* Y2FeRhAl4 (space group Amm2, orthorhombic): r²SCAN unit cell volume (16 atoms) 298.2 Å³
* LaPdSiN (space group P4/nmm, tetragonal): GGA-PBEsol conventional cell volume (Z = 2) 130.5 Å³, volume per atom 16.31 Å³
* CoVTe4 (space group P-6m2): rev-vdW-DF2 cell volume (Z = 1) 145.0 Å³
* La2ZrTiO4N2 (space group Pc, monoclinic): r²SCAN volume of the unit cell 266.0 Å³, number of atoms in the cell 20
* YHfIr2 (space group P4/mmm, tetragonal): MS1 unit cell volume 73.71 Å³, number of atoms in the cell 4
* MnFeCo5Pd (space group P4/mmm, tetragonal): GGA-PBEsol unit cell volume (Z = 1) 87.99 Å³
* RhAl (space group P4/mmm, tetragonal): GGA-PBEsol volume of the unit cell (2 atoms) 26.25 Å³
* Rb2AgInBr6 (space group Fm-3m, cubic): r²SCAN+rVV10 cell volume (40 atoms) 1291 Å³
* Ga3AsSb2 (space group Imm2, orthorhombic): LDA conventional cell volume (Z = 2) 314.7 Å³
* MgSb2 (space group P21/m): GGA-PBEsol unit-cell volume 155.7 Å³, number of formula units Z 2
* Cr2Ru2Ge (space group R-3m, rhombohedral): GGA-PBEsol unit cell volume (hexagonal axes, 60 atoms) 760.2 Å³
* LiLaPbP2 (space group Pmmm, orthorhombic): GGA-PBE cell volume V (Z = 1) 110.9 Å³
* GdFeB4 (space group Pbam, orthorhombic): PBE+U volume of the conventional unit cell 232.1 Å³, number of atoms in the cell 24
* cristobalite-type BPO4 (space group I-4): PET-MAD-S 1.6 (machine-learned potential) unit-cell volume (Z = 2) 126.8 Å³
* Ca11Pt2Ge17O48 (space group P1, triclinic): HSE conventional cell volume (Z = 1) 911.0 Å³
* LaHg3Al (space group I4mm, tetragonal): GGA-PBEsol conventional cell volume 234.1 Å³, number of formula units Z 2